Calculated properties

Q: What does r2SCAN give for the (10-11) surface of C40 TaSi2 (P6222) (ending in Si over TaSi)?
A: The work function φ is 4.6 eV.
As measured, TaSi2 (P6222) has a work function of 4.71 eV (298 K).

Task: estimate the LAK result for HfZrPtS6 (hafnium zirconium platinum sulfide) (Cm) (remark: doubtful: it includes the strain energy of another functional's geometry).
Answer: E_form -1.3 eV/atom

Task: estimate the r2SCAN+rVV10 result for CsCaYCl6 (P312).
Answer: Cs 5p electron count per atom (filled states) 6.0, DOS-weighted average of E − E_VBM over occupied Cs 5p states -5.32 eV, Y 4d electron count per atom (filled states) 1.6, Cl 3p electron count per atom (filled states) 5.6 and DOS-weighted average of E − E_VBM over occupied Cl 3p states -0.78 eV

Task: estimate the r2SCAN result for Ni5In3Sn2 intermetallic (Cmcm).
Answer: Im ε_inter at ħω = 3 eV 13 and Im ε_inter at ħω = 5 eV 11

Q: What does r2SCAN+rVV10 give for AgCuSnTe3 (P21/m)?
A: The shear modulus G is 12 GPa and the Young's modulus E is 32 GPa.

Task: estimate the HSE06 result for a (01-12)-oriented MnTi4(PO4)6 surface (R-3) (P termination above 2 O, from the bulk band edges).
Answer: E_vac − E_CBM 6.3 eV

Q: What does r2SCAN give for a dilute Ti dopant in TiNi15Si24 (titanium nickel silicide) (P3m1) (remark: with the Ti on Si)?
A: The impurity solution enthalpy is -0.46 eV, the dopant solution enthalpy ΔH_sol at the solid solubility limit is 1.26 eV, the volume change per dopant atom is 3.9 Å^3 and the solute-vacancy binding energy is 0.04 eV.

Q: What does r2SCAN give for the (11-20) surface of YCo(CN)6 (P63/mmc) (ending in 2 C over 2 N and YCoC2N2)?
A: The computed band gap energy at the crystal face is 0.00 eV.